| compound | symmetry | functional | remark | result |
|---|---|---|---|---|
| rhombohedral K₄P₂Zn | R3̄m | r²SCAN | - | unit cell volume (hexagonal axes, 21 atoms) 717.1 Å³ |
| tetragonal ClCs₅S₂ | I4/mcm | r2SCAN+rVV10 | - | unit cell volume (Z = 4) 1233 Å³ |
| AuGeNbO5 | P3 | r²SCAN | - | unit-cell volume 288.0 Å³; number of atoms in the cell 24; volume per atom 12.00 Å³ |
| monoclinic O₈ScTa₂Y | P2 | MACE-MPA-0 (machine-learned potential) | - | unit cell volume (Z = 1) 151.2 Å³; volume per atom 12.60 Å³ |
| A15 Nb₃Rh | - | PET-OMat-S (machine-learned potential) | - | unit cell volume (8 atoms) 138.5 Å³ |
| tetragonal Au₂In₂Mg₃ | I4/mmm | GGA-PBE | - | volume of the conventional unit cell (14 atoms) 296.1 Å³; volume per atom 21.15 Å³ |
| orthorhombic BaIn₂Se₅Sr | Cmc2₁ | r²SCAN | - | unit cell volume (Z = 4) 1037 Å³ |
| monoclinic SrTe₄Y₂ | P2/m | GGA-PBEsol | - | volume of the conventional unit cell (7 atoms) 247.8 Å³ |
| orthorhombic CsCuLa₂S₃Te | Cmcm | r²SCAN | - | unit cell volume (32 atoms) 964.2 Å³ |
| cubic CoGaHgRh | F4̄3m | GGA-PBEsol | - | volume of the unit cell 229.3 Å³; number of atoms in the cell 16 |
| hexagonal Al₃AuMg₃Si₂ | P6̄2m | TM | - | unit cell volume 154.6 Å³; number of formula units Z 1 |
| B20 cobalt monogermanide | P2₁3 | MACE-MPA-0 (machine-learned potential) | - | unit-cell volume (8 atoms) 99.11 Å³ |
| TlGaSn2Se6 | P1 | r2SCAN+rVV10 | - | volume of the unit cell 292.3 Å³; number of formula units Z 1; volume per atom 29.23 Å³ |
| orthorhombic Cl₄Cu₂KLi | I222 | GGA-PBEsol | - | unit-cell volume (16 atoms) 369.9 Å³; volume per atom 23.12 Å³ |
| CrMo2O6 | Pnnm | r2SCAN+U | - | cell volume V 196.2 Å³; number of atoms in the cell 18 |
| orthorhombic O₄₈Pb₁₆PdTi₁₁Zr₄ | Fmm2 | r2SCANh | - | cell volume (320 atoms) 4218 Å³ |
| triclinic C₄H₅BrN₂O | P1̄ | HSE06+D3(BJ) | - | unit cell volume (26 atoms) 290.2 Å³ |
| Al2PSbO8 | Cmmm | MACE-MPA-0 (machine-learned potential) | - | cell volume 224.8 Å³; number of formula units Z 2 |
| Ba2Ti2O5 | Pmmm | r²SCAN | - | unit-cell volume (9 atoms) 128.9 Å³; volume per atom 14.32 Å³ |
| rhombohedral Cl₆OsTl | R3̄m | GGA-PBEsol | - | volume of the conventional unit cell (hexagonal axes) 617.2 Å³; number of formula units Z 3 |
| tetragonal CrF₂ (chromium difluoride) | P4₂/mnm | GGA-PBE | not the ground state | cell volume V (6 atoms) 77.11 Å³ |
| Nb4V2Mo3 | P-3m1 | r²SCAN | - | unit cell volume 145.1 Å³; number of formula units Z 1 |
| CaGaP | P4/nmm | PBEsol+D3(BJ) | - | cell volume V 129.7 Å³; number of atoms in the cell 6 |
| monoclinic PdSe₆Ta₂ | C2/m | r2SCAN+rVV10 | - | unit cell volume (18 atoms) 401.6 Å³; volume per atom 22.31 Å³ |